Calculated properties

Ba3Al3As5 [R-3c], As on Al's site, site 36f at 0.03 0.48 0.05 by r2SCAN+rVV10 with HSE06 band edges => no. of unpaired electrons for defect charge +2 0.00, no. of unpaired electrons for defect charge +1 1, no. of unpaired electrons for defect charge 0 0.00, no. of unpaired electrons for defect charge -1 1, no. of unpaired electrons for defect charge -2 0.00